Computed values

At the DFT-r2SCAN level, Ni7ZnAs2 (I4/mmm) shows an energy above hull of 29 meV/atom, a cohesive energy of 4.15 eV/atom, a states at Fermi level of 0.49 per eV per atom, an unenhanced Sommerfeld coefficient of 11.5 mJ/(mol K²) and a density of 8.46 g/cm³.
According to r2SCAN+rVV10, TaNb2Se4S2 (Cm) has an energy above hull of 13 meV/atom, a cohesive energy of 5.38 eV/atom, a states at Fermi level of 0.19 per eV per atom, an unenhanced Sommerfeld coefficient of 4.05 mJ/(mol K²), a density of 6.40 g/cm³ and a formation energy with spin-orbit coupling of -1.058 eV/atom.